Computed values

[r2SCAN+rVV10 with HSE06 band edges] MgHgCd2S4 (space group I-42m), Cd on Mg's site: zero-phonon line energy E_ZPL for capture of an electron by the defect with charge +2 = 1.78 eV, classical energy barrier to non-radiative electron capture by the defect in charge state +2 = 0.03 eV
[HSE06] orthorhombic Mg2(SeO3)F2 (space group Pnma), substitutional Sc on the Mg site (ScMg): (+/-) transition level above the valence band = 4.41 eV, (+/-) transition level below the conduction band = 2.40 eV